Rb2Cu2ThS4 (C2/m)
functional: r2SCAN
ΔE(VB1–VB2): 0.21 eV

CaSnS<sub>2</sub> (P2<sub>1</sub>/c, #14)
functional: r2SCAN
ΔE(VB1–VB2): 0.27 eV

Li3IO4 (Pmn21)
functional: r2SCAN
ΔE(VB1–VB2): 0.00 eV

CdNbO3F (P21/m)
functional: r2SCAN
ΔE(VB1–VB2): 0.00 eV

Ca4GeBr4 (C2/m)
functional: r²SCAN+rVV10
ΔE(VB1–VB2): 0.96 eV

AgInSnSe<sub>4</sub> (Imma, #74)
functional: r²SCAN+rVV10
ΔE(VB1–VB2): 0.06 eV

Ca<sub>3</sub>BiP (Pmmn, #59)
functional: r²SCAN+rVV10
ΔE(VB1–VB2): 0.00 eV

C14H15AlBCl4NO2 (P-1)
functional: r²SCAN+rVV10
ΔE(VB1–VB2): 0.21 eV

K<sub>2</sub>CdSbH (P2<sub>1</sub>/m, #11)
functional: r²SCAN+rVV10
ΔE(VB1–VB2): 0.09 eV

C<sub>18</sub>H<sub>20</sub>Ag<sub>2</sub>N<sub>8</sub> (P-1, #2)
functional: r²SCAN+rVV10
ΔE(VB1–VB2): 0.62 eV

C<sub>6</sub>H<sub>8</sub>ClNO<sub>3</sub> (P2<sub>1</sub>/c, #14)
functional: r²SCAN+rVV10
ΔE(VB1–VB2): 0.00 eV

C<sub>15</sub>H<sub>15</sub>FN<sub>2</sub>O<sub>3</sub> (P-1, #2)
functional: r²SCAN+rVV10
ΔE(VB1–VB2): 0.01 eV

K<sub>2</sub>SeBr<sub>6</sub> (Fm-3m, #225)
functional: r²SCAN+rVV10
ΔE(VB1–VB2): 0.00 eV

CsYBeSe<sub>3</sub> (Cmcm, #63)
functional: r²SCAN+rVV10
ΔE(VB1–VB2): 0.01 eV

RbK2Tl3Cl6 (C2/m)
functional: r²SCAN+rVV10
ΔE(VB1–VB2): 0.06 eV

Cs6H2Br3F (C2/m)
functional: r²SCAN+rVV10
ΔE(VB1–VB2): 0.00 eV

ordered CsBa<sub>0.5</sub>Sr<sub>0.5</sub>F<sub>3</sub> (P2<sub>1</sub>/c, #14)
functional: r2SCAN
ΔE(VB1–VB2): 0.00 eV

Tl2AsCl5 (I4mm)
functional: r²SCAN+rVV10
ΔE(VB1–VB2): 0.22 eV

Ca<sub>5</sub>As<sub>3</sub>F (I4/mcm, #140)
functional: r2SCAN
ΔE(VB1–VB2): 0.00 eV

KScGe<sub>2</sub>O<sub>6</sub> (C2/c, #15)
functional: r2SCAN
ΔE(VB1–VB2): 0.03 eV

Ga<sub>2</sub>O<sub>3</sub> (P6<sub>3</sub>/mmc, #194)
functional: r2SCAN
ΔE(VB1–VB2): 0.27 eV

LiAc<sub>3</sub>Ti<sub>2</sub>O<sub>9</sub> (P-3m1, #164)
functional: r2SCAN
ΔE(VB1–VB2): 0.00 eV

RbAuBrCl<sub>2</sub> (C2/m, #12)
functional: r²SCAN+rVV10
ΔE(VB1–VB2): 0.45 eV

Zn<sub>4</sub>As<sub>2</sub>Se (Cmcm, #63)
functional: r2SCAN
ΔE(VB1–VB2): 0.22 eV